Bi2NdNi2 (space group P4/nmm) was studied in DFT-r2SCAN, where its λ at the reflectance dip equals 420 nm and its R at the reflectance dip equals 41 %.

Within DFT-r2SCAN, Al2C2Ta3Ti (space group P3m1) is found to have a λ at the reflectance dip of 520 nm and a R at the reflectance dip of 42 %.

SrCaAgAu (space group F-43m) was studied in DFT-r2SCAN, where its λ at the reflectance dip equals 620 nm and its R at the reflectance dip equals 37 %.

AuPt2Sc5 (space group Pbam) was studied in DFT-r2SCAN, where its λ at the reflectance dip equals 440 nm and its R at the reflectance dip equals 35 %.

rutile-type CrO2 was studied in r2SCAN+U, where its λ at the reflectance dip equals 600 nm and its R at the reflectance dip equals 10 %.

Rh2PdB2 (space group Cc) was studied in DFT-r2SCAN, where its λ at the reflectance dip equals 500 nm and its R at the reflectance dip equals 39 %.

Within DFT-r2SCAN, CSc2TiZn (space group P4/mmm) is found to have a λ at the reflectance dip of 580 nm and a R at the reflectance dip of 44 %.

Within DFT-r2SCAN, LaPt2Sb2 (space group P21/m) is found to have a λ at the reflectance dip of 740 nm and a R at the reflectance dip of 45 %.

AlEr2 (space group Pnma) was studied in DFT-r2SCAN, where its λ at the reflectance dip equals 430 nm and its R at the reflectance dip equals 47 %.

Within DFT-r2SCAN, Au5PdZn6 (space group Cmmm) is found to have a λ at the reflectance dip of 410 nm and a R at the reflectance dip of 53 %.

Ag4BaMgZn2 (space group R-3m) was studied in DFT-r2SCAN, where its λ at the reflectance dip equals 460 nm and its R at the reflectance dip equals 54 %.

Within DFT-r2SCAN, BBaIr2P (space group I4mm) is found to have a λ at the reflectance dip of 490 nm and a R at the reflectance dip of 33 %.